## A15 OsMo3 (Pm-3n)
PET-OMat-S (machine-learned potential) results
unit cell volume: 124.0 Å³
number of atoms in the cell: 8

## 1T-zirconium diselenide
DFT-r2SCAN results
unit cell volume (Z = 1): 80.64 Å³

## La2BaSe4 (I-42d)
DFT-r2SCAN results
unit cell volume: 806.7 Å³
number of atoms in the cell: 28

## Pd4NiCu5Rh2 (I4mm)
DFT-PBEsol results
unit-cell volume: 307.4 Å³
number of atoms in the cell: 24
volume per atom: 12.81 Å³

## CdZn2C3N6 (C2/m)
MS-B86bl results
cell volume (24 atoms): 284.6 Å³

## rhombohedral Cu9S5
DFT-r2SCAN results
unit cell volume (hexagonal axes, 42 atoms): 617.8 Å³

## YMgKN2 (P-4m2)
DFT (LDA) results
unit-cell volume: 102.8 Å³
number of formula units Z: 1
volume per atom: 20.56 Å³

## LuCsI4 (P2/c)
HSEsol results
unit cell volume: 597.2 Å³
number of formula units Z: 2

## VTa3Cs4N8 (P-4)
DFT-r2SCAN results
unit-cell volume: 329.9 Å³
number of formula units Z: 1
volume per atom: 20.62 Å³

## Pd3CoGe2Si2 (Pm)
MACE-MPA-0 (machine-learned potential) results
volume of the unit cell: 117.6 Å³
number of formula units Z: 1
volume per atom: 14.70 Å³

## W3V2Nb3 (Immm)
DFT-r2SCAN results
volume of the unit cell: 256.2 Å³
number of atoms in the cell: 16

## BiLi2SbS2Cl4 (Amm2)
rev-vdW-DF2 results
remark: doubtful: two programs disagree under rev-vdW-DF2
unit-cell volume: 431.1 Å³
number of atoms in the cell: 20

## Sc4AlN5 (I4/mmm)
SevenNet-0 (machine-learned potential) results
volume of the conventional unit cell: 218.4 Å³
number of formula units Z: 2

## MgZr4Pt4Au2Pb4Sn (I-4)
r2SCAN+rVV10 results
cell volume: 693.4 Å³
number of formula units Z: 2

## ZrMgGe (P4/nmm)
DFT-r2SCAN results
unit cell volume: 114.7 Å³
number of atoms in the cell: 6

## rock-salt zinc oxide (Fm-3m)
DFT-PBEsol results
unit-cell volume (8 atoms): 77.67 Å³

## Ba2SiSe4 (P21/m)
HSEsol results
unit cell volume: 413.6 Å³
number of atoms in the cell: 14

## SnNi2Sc2S (R3m)
PET-OMat-S (machine-learned potential) results
volume of the conventional unit cell (hexagonal axes): 316.5 Å³
number of atoms in the cell: 18
volume per atom: 17.59 Å³

## LiNaS (P4/nmm)
DFT-r2SCAN results
volume of the unit cell (6 atoms): 104.6 Å³

## Sb3Te5 (C2/m)
r2SCAN+rVV10 results
cell volume: 5253 Å³
number of formula units Z: 20

## B1 lanthanum phosphide
PBE+D3 results
unit cell volume: 216.6 Å³
number of formula units Z: 4

## Ni4Pt2CoMnMo8 (I4/mmm)
DFT-PBEsol results
unit-cell volume (32 atoms): 425.2 Å³
volume per atom: 13.29 Å³

## rock-salt strontium oxide (Fm-3m)
DFT-r2SCAN results
volume of the unit cell: 137.4 Å³
number of formula units Z: 4

## Zn5CN2 (R-3m)
r2SCAN+rVV10 results
conventional cell volume (hexagonal axes): 328.8 Å³
number of formula units Z: 3